DFT (PBEsol) predicts that Li3S3TaTe (No. 160) has a volume of 28.7 Å³/atom.
optB86b-vdW predicts that Sn2S (Cmcm) has a volume of 30.1 Å³/atom.
PET-OMat-S (machine-learned potential) gives AgCu5Ni2 (No. 12) (uniaxial strain ε = +1% along [001]) a volume of 12.3 Å³/atom.
DFT (PBEsol) gives Al2InMn (No. 139) a volume of 15.6 Å³/atom.